Calculated properties

r²SCAN run on Sr3WP4 [R3c] finished: volume of the unit cell (hexagonal axes) = 1270 Å³, number of atoms in the cell = 48
DFT-LDA run on RbCaCO3F [P-6m2] finished: cell volume V = 97.88 Å³, number of atoms in the cell = 7
r²SCAN run on hexagonal IrCu4Zn [P-6, hexagonal] finished: conventional cell volume (Z = 1) = 74.22 Å³
GGA-PBE run on cubic Zr3NbC4 [Pm-3m, cubic] finished: volume of the conventional unit cell (Z = 1) = 100.4 Å³